First-principles data

ScSH in No. 187 was studied in DFT (LDA), where its unit cell volume equals 34.88 Å³, its number of atoms in the cell equals 3 and its volume per atom equals 11.63 Å³.

Within DFT-HSE06, RbGeH<sub>3</sub> in No. 11 is found to have a conventional cell volume of 194.7 Å³ and a number of formula units Z of 2.

HfTiMoZn in No. 216 was studied in DFT-PBEsol, where its unit-cell volume equals 262.7 Å³ and its number of formula units Z equals 4.

Within PBE+D3(BJ), AlN in No. 216 is found to have a conventional cell volume of 83.98 Å³ and a number of atoms in the cell of 8.

Within SOGGA, NbSi in Cmcm is found to have a cell volume V of 119.9 Å³ and a number of atoms in the cell of 8.

MgLu<sub>3</sub>O in No. 47 was studied in DFT-HSE06, where its volume of the conventional unit cell (5 atoms) equals 109.1 Å³.

Within PET-OMat-S (machine-learned potential), YHfPt<sub>4</sub>Al<sub>2</sub> in No. 187 is found to have a unit cell volume of 144.7 Å³, a number of formula units Z of 1 and a volume per atom of 18.09 Å³.

BiMn3(IO3)(SeO3)7 in P1 was studied in DFT-HSE06, where its unit cell volume (36 atoms) equals 573.1 Å³.

RaTe<sub>2</sub>O<sub>6</sub> in No. 63 was studied in DFT-r2SCAN, where its conventional cell volume (Z = 4) equals 546.5 Å³ and its volume per atom equals 15.18 Å³.

Zn3TeSe2O4 in P21 was studied in r²SCAN+rVV10, where its unit cell volume equals 1298 Å³, its number of atoms in the cell equals 80 and its volume per atom equals 16.22 Å³.

Within DFT-PBE, TaNbCo6 in P-6m2 is found to have a volume of the conventional unit cell (8 atoms) of 95.73 Å³.

Within DFT-r2SCAN, InWN3 in R-3m is found to have a conventional cell volume (hexagonal axes, 90 atoms) of 1649 Å³ and a volume per atom of 18.32 Å³.

Within DFT-r2SCAN, full-Heusler Ru<sub>2</sub>VSi is found to have a cell volume (16 atoms) of 205.3 Å³ and a volume per atom of 12.83 Å³.

L21 TiRu<sub>2</sub>Si was studied in PET-OMAD-S (machine-learned potential), where its volume of the unit cell equals 208.9 Å³ and its number of formula units Z equals 4.

Within DFT-PBEsol, TiNbCuAl<sub>3</sub> in No. 160 is found to have a cell volume (hexagonal axes) of 267.5 Å³ and a number of atoms in the cell of 18.

Within DFT (LDA), BaCu<sub>2</sub>PAs in No. 107 is found to have a volume of the conventional unit cell (Z = 2) of 185.7 Å³.

Within DFT-PBEsol, Ag1 Cu4 Dy1 in No. 216 is found to have a cell volume of 345.6 Å³ and a number of atoms in the cell of 24.

Within DFT-r2SCAN, CdPbHg6Se8 in Pm is found to have a cell volume V (16 atoms) of 491.6 Å³.

Within PBE+D3(BJ), CdGa2SnO6 in P-3m1 is found to have a conventional cell volume (10 atoms) of 124.5 Å³ and a volume per atom of 12.45 Å³.

LaYO<sub>3</sub> in No. 148 was studied in PET-MAD-S 1.6 (machine-learned potential), where its unit cell volume (hexagonal axes) equals 480.2 Å³ and its number of atoms in the cell equals 30.

Within MACE-MPA-0 (machine-learned potential), Hf<sub>2</sub>VPt in No. 225 is found to have a volume of the unit cell of 286.8 Å³, a number of atoms in the cell of 16 and a volume per atom of 17.93 Å³.

Within DFT-r2SCAN, TiTaFe4SnGe in P4/mmm is found to have a cell volume V (Z = 1) of 108.9 Å³.

SrNiSi<sub>3</sub> in No. 42 was studied in DFT-r2SCAN, where its volume of the unit cell (Z = 4) equals 340.3 Å³.

Y<sub>2</sub>Se<sub>3</sub> in No. 70 was studied in DFT-HSE06, where its cell volume V (80 atoms) equals 2325 Å³.